Calculated properties

Crystal  Space group  Case  Theory  Remark  Result
AuSiAs  C2  -  HSE06 + spin-orbit coupling  -  Seebeck coefficient S of the undoped material in its most conductive direction at 600 K 193 μV K⁻¹; Seebeck coefficient S of the undoped material in its most conductive direction at 900 K 111 μV K⁻¹; undoped Seebeck coefficient along the second-best conducting direction at 600 K 401 μV K⁻¹; undoped Seebeck coefficient along the second-best conducting direction at 900 K 275 μV K⁻¹; zero-doping Seebeck coefficient at 600 K in the third most conductive principal direction -532 μV K⁻¹; zero-doping Seebeck coefficient at 900 K in the third most conductive principal direction -334 μV K⁻¹
MgGe0.375Si0.625P2  No. 122  substitutionally disordered alloy  r²SCAN  -  mean nearest-neighbour Si–P distance 2.26 Å; mean nearest-neighbour Ge–P distance 2.33 Å
interface between Rh3Pd and a-Al2O3  -  -  r²SCAN  a learned potential made the glass; this method failed a lab check: effective work function on HfO₂  effective metal work function 4.807 eV
SrZn2Ge2  I4/mmm  (001) surface, ending in half a plane of Sr over Ge  r²SCAN  -  mean in-plane tensile surface stress 2.1 N/m